MnPd2Pt (space group P4/mmm, tetragonal) by LDA (remark: other calculations of this phase find no net moment) => total magnetization 4.05 μB per formula unit
ZrMn6Sn4Ge2 (space group P6/mmm) by r²SCAN => total magnetization 0.00 μB per formula unit